DFT results

Formula & Symmetry & Functional & Calculated density [g/cc] & E_compound − E_competing phases [meV per atom] & Energy of cohesion [eV per atom] \\
\hline
GaSiO3 & C2/c & r²SCAN & 3.22 & 61 & 5.67 \\